DFT results

r2SCAN+rVV10 shifted to the HSE06 gap run on InSn2Br5 in I4/mcm finished: refractive index at long wavelengths = 2.45, electronic permittivity = 6.03, refractive index at 589 nm = 2.65, birefringence at long wavelengths = 0.084, birefringence at 589 nm = 0.137, Abbe number = 9.0
r2SCAN with HSE06 band edges run on LiGaSi2O6 in C2/c, Al on Si's site (remark: The perfect crystal gains by a distortion that a defect or a carrier set off in another calculation, so it is probably unstable at 0 K, and these numbers are for the undistorted form) finished: emission width at 300 K (electron capture at charge 0) = 0.80 eV
r2SCAN+rVV10 run on MgCd₄Te₅ in I-4m2 finished: field gradient Vzz (Mg) = 0.143 ×10²¹ V/m², field gradient's asymmetry (Mg) = 0.00, quadrupole coupling size (Mg) = 0.690 MHz, highest NQR line (Mg) = 0.207 MHz
rev-vdW-DF2 run on Mo₃WSe₈ in Cm finished: volume = 21 Å³ per atom
HSE06 hybrid DFT run on Rb₂ZnGe in Cmcm, neutral native Rb interstitial, 32-atom supercell (remark: doubtful) finished: net spin moment of the cell = 1 μB
r2SCAN meta-GGA run on BaAmO₃ in Imma finished: net magnetic moment = 1.0 μB per atom
r2SCAN meta-GGA run on ScZrGa₄ in Immm finished: quadrupole coupling size (Zr) = 17.9 MHz, highest NQR line (Zr) = 5.08 MHz, field gradient Vzz (Ga) = 3.46 ×10²¹ V/m², field gradient's asymmetry (Ga) = 0.06, quadrupole coupling size (Ga) = 14.3 MHz, highest NQR line (Ga) = 7.17 MHz
SOGGA run on CrPtF₆ in P-1, alternating spin-up and spin-down (010) planes finished: largest spin moment on one atom = 2.557 μB